Calculated properties

TiFe3 (P4/mmm) by PET-OMat-S (machine-learned potential) -> unit cell volume (4 atoms) 48.61 Å³
monoclinic P8S3Se (Cm) by r²SCAN+rVV10 -> unit cell volume 483.9 Å³, number of formula units Z 2, volume per atom 20.16 Å³
hexagonal BrF2K (P63/mmc) by r2SCAN -> cell volume (8 atoms) 190.9 Å³
triclinic CsS3Sn (P-1) by PET-OMat-S (machine-learned potential) -> unit cell volume (Z = 2) 341.3 Å³
tetragonal GaNaO4Sn (I-4) by r2SCAN -> unit cell volume 223.3 Å³, number of formula units Z 2, volume per atom 15.95 Å³
tetragonal CaFLaS2 (P4/nmm) by PET-MAD-S 1.6 (machine-learned potential) -> unit cell volume 228.3 Å³, number of formula units Z 2, volume per atom 22.83 Å³
trigonal BrCsO6Pd (P312) by LDA -> volume of the conventional unit cell 139.9 Å³, number of atoms in the cell 9
orthorhombic LaNO2Ti (Pmma) by MACE-MPA-0+D3(BJ) (machine-learned potential) -> unit-cell volume 122.1 Å³, number of atoms in the cell 10
orthorhombic Ga3GeLa2 (Pmm2) by HSE06 -> volume of the unit cell 140.8 Å³, number of formula units Z 1
cubic MoZn7 (Fm-3m) by r2SCAN -> unit cell volume (32 atoms) 457.0 Å³
triclinic Li2S2ScSe2Tl (P1) by r2SCAN -> unit-cell volume 200.4 Å³, number of atoms in the cell 8
tetragonal Cl5Rb2Sc (P4/mmm) by r2SCAN -> unit-cell volume 262.0 Å³, number of atoms in the cell 8
MgDyCr (Pnma) by PBE -> volume of the conventional unit cell 279.1 Å³, number of atoms in the cell 12
monoclinic BaO12Sm2Ti4 (Pm) by HSEsol -> volume of the conventional unit cell 2018 Å³, number of formula units Z 9, volume per atom 11.80 Å³
monoclinic ClHfS2Tl (P21/m) by r2SCAN -> volume of the conventional unit cell 266.5 Å³, number of formula units Z 2
rhombohedral Br2GeLa2 (R-3m) by r²SCAN+rVV10 -> conventional cell volume (hexagonal axes) 501.3 Å³, number of atoms in the cell 15
tetragonal MgO6Sn5 (P4mm) by CHGNet 0.3.0+D3(BJ) (machine-learned potential) -> unit-cell volume 199.9 Å³, number of formula units Z 1, volume per atom 16.66 Å³
rhombohedral Al2Cu4Pd (R-3m) by PBEsol -> unit cell volume (hexagonal axes) 264.2 Å³, number of atoms in the cell 21
orthorhombic CFe2ScSi (Cmcm) by PBEsol -> cell volume 236.4 Å³, number of atoms in the cell 20
monoclinic AgAu2Na3Se3 (P21/m) by r²SCANh -> volume of the conventional unit cell (Z = 2) 536.9 Å³
tetragonal Hf2O6Sn (P42/mnm) by r2SCAN -> cell volume 223.7 Å³, number of atoms in the cell 18
orthorhombic KO7V3 (Pmmn) by r2SCAN -> unit-cell volume 319.7 Å³, number of atoms in the cell 22
Nb6AlSb (Pm-3) by PBEsol -> unit cell volume 140.1 Å³, number of formula units Z 1
orthorhombic B11Ti6Tl (Cmmm) by r2SCAN -> conventional cell volume (144 atoms) 1434 Å³
tetragonal Co2InNi (P4/mmm) by PBEsol -> cell volume V 50.30 Å³, number of atoms in the cell 4
orthorhombic BBeNb (Immm) by r2SCAN -> volume of the unit cell (Z = 4) 121.1 Å³
hexagonal gallium(III) arsenide (P63/mmc) by PBEsol -> unit-cell volume (4 atoms) 75.91 Å³
trigonal Bi2KLiZn2 (P-3m1) by r2SCAN -> unit-cell volume 161.3 Å³, number of atoms in the cell 6
Sr (Fm-3m) by r²SCAN+D3(BJ) -> conventional cell volume (4 atoms) 221.2 Å³, volume per atom 55.30 Å³
rhombohedral F6MgPb (R-3) by PBEsol -> unit cell volume (hexagonal axes, 24 atoms) 277.7 Å³
orthorhombic Fe5NiPdPt (Imma) by PBEsol -> conventional cell volume (32 atoms) 391.1 Å³
orthorhombic CdSSe4 (Pmn21) by r²SCAN+rVV10 -> conventional cell volume 384.5 Å³, number of atoms in the cell 12